Calculated properties

HSE06@PBE gives NaF$_2$H (No. 166) a computed smallest direct gap of 9.149 eV. r2SCAN+rVV10 predicts that C$_{12}$H$_{11}$F$_3$N$_6$ (No. 2) has a hole mass (at 5° from a) of 32 m_e. hybrid DFT (HSE06) gives fluorine replacing oxygen (FO) in zinc diselenite (No. 60) (4c site (0, 0.43, 0.25)) a transition level above valence band (+1/0) of 2.52 eV, a transition level below conduction band (+1/0) of 1.89 eV, a transition level above valence band (0/-1) of 2.64 eV and a transition level below conduction band (0/-1) of 1.77 eV. DFT (r2SCAN) predicts that Hf2Co2Zn3 (C2/m) has a nearest neighbours (Co–Co) of 2.19 Å, a nearest neighbours (Co–Zn) of 2.40 Å and a nearest neighbours (Hf–Co) of 2.58 Å. r2SCAN+rVV10 predicts that Rh$_2$Sr$_3$Sb$_3$ (No. 63) has a plasma frequency of 2.85 eV, a rms Fermi velocity of 3.74 ×10⁵ m/s, a resistivity times mean free path of 25.2 ×10⁻¹⁶ Ω m², a lowest plasma frequency of 2.02 eV, a highest plasma frequency of 3.93 eV and a resistivity times mean free path along best axis of 15.0 ×10⁻¹⁶ Ω m². DFT (r2SCAN) predicts that In$_3$YLa (No. 63) has a volume of 28.1 Å³/atom. r2SCAN+rVV10 with HSE06 band edges predicts that I41/a CaWO4(001) on I-4 Cu2ZnSnS4(001), fit 2 has a valence offset (film less substrate) of -3.58 eV and a conduction offset (film less substrate) of 0.671 eV. r2SCAN+rVV10 gives GeAs$_2$Te$_4$ (No. 166) (uniaxial [11$\bar{2}$0] strain of -2%) a volume of 27.6 Å³/atom.